DFT results

compound & symmetry & case & theory & remark & result \\
\hline
alpha-V2O5 & - & v(O), atomic position 4e: 0.25, 0.1, 0.49 & r2SCAN+rVV10 with HSE06 band edges & further charges may be stable & ZPL energy for hole capture by the +1 charge state 2.47 eV; relaxation energy for hole capture in charge state +1 0.63 eV; mean energy of the phonons coupled to hole capture by a centre of charge +1 94 meV; lower limit on the Huang–Rhys factor for hole capture by a center of charge +1 6.7; ΔE_b (classical, nonradiative hole capture, q = +1) 1.34 eV; luminescence peak if a centre of charge +1 captures a hole radiatively 1.84 eV \\
tetragonal Zn2InGa2 & I4/mmm & - & r²SCAN & - & bulk modulus B 61 GPa \\
hexagonal Ti3Zn & P6_3/mmc & - & PET-OMat-S (machine-learned potential) & - & lowest q = 0 optical phonon frequency ν_opt (minus sign if imaginary) 130.5 cm⁻¹ \\
orthorhombic CrHfO5 & P2_12_12 & - & r2SCAN+rVV10 & - & average volume per atom 12.4 Å³/atom \\